Calculated properties

At the r²SCAN with HSE06 band edges level, a promethium substitutional on hafnium in Hf3 O8 Sn1 (P2) (crystallographic site 1c, frac. coords. [0.5, 0.5, 0]) shows an unpaired electron count excluding 4f shells at charge +3 of 0.00, an unpaired electron count excluding 4f shells at charge 0 of 1 and an unpaired electron count excluding 4f shells at charge -1 of 0.00.
According to r²SCAN+rVV10 with HSE06 band edges, a praseodymium self-interstitial in P4 Pr3 Rb3 S16 (P-1) (remark: further charges may be stable) has an unpaired electron count excluding 4f shells at charge +3 of 0.00, an unpaired electron count excluding 4f shells at charge +1 of 0.00, an unpaired electron count excluding 4f shells at charge 0 of 1, an unpaired electron count excluding 4f shells at charge -1 of 0.00 and an unpaired electron count excluding 4f shells at charge -3 of 0.00.
According to r²SCAN+rVV10 with HSE06 band edges, Tb on Te's site in Te2SO7 (Pmn21) has an unpaired electron count excluding 4f shells at charge +2 of 1, an unpaired electron count excluding 4f shells at charge +1 of 0.00 and an unpaired electron count excluding 4f shells at charge -1 of 0.00.
According to r²SCAN+rVV10 with HSE06 band edges, a thulium substitutional on calcium in Br6 Ca1 Li1 Y1 (P-31c) (remark: further charges may be stable) has an unpaired electron count excluding 4f shells at charge +1 of 0.00 and an unpaired electron count excluding 4f shells at charge 0 of 1.